DFT results

K2Cd3Te4 [Pnma] (temperature: 300, mass of: K, mass: 204.4) was studied in Boltzmann equation in r2SCAN+rVV10, with K's mass set to 204.4, where its coherence fraction κ_C/(κ_P + κ_C) at 300 K from r2SCAN BTE calculations with one element's mass modified equals 34.32 %, its r2SCAN BTE 4ph share of heat-carrying phonon scattering at T = 300 K with mass substitution on one element equals 13.3 %, its phonon MFP at 50% κ_L accumulation at 300 K from the r2SCAN BTE with the atomic mass of one element modified equals 14.9 nm, its BTE-calculated LTC along the a axis at 300 K using r2SCAN with one element assigned a different mass equals 0.31 W/m-K, its r2SCAN lattice thermal conductivity κ_lat in the b direction at 300 K from the Boltzmann transport equation with one element's mass altered equals 0.37 W/m-K and its lattice thermal conductivity along the c axis at 300 K (BTE, r2SCAN, one element's mass modified) equals 0.41 W/m-K.